Computed values

r2SCAN+U predicts that TaCrCa₂O₆ [C2/m, No. 12] has a separation of the two highest valence bands in the VBM spin channel of 0.17 eV. r2SCAN+U predicts that PtFeBa₂O₆ [R3̄m, No. 166] has an average Bader volume per Ba atom of 22.0 Å3, an average Bader volume per Fe atom of 7.4 Å3, an average Bader volume per Pt atom of 11.4 Å3 and an average Bader volume per O atom of 12.4 Å3.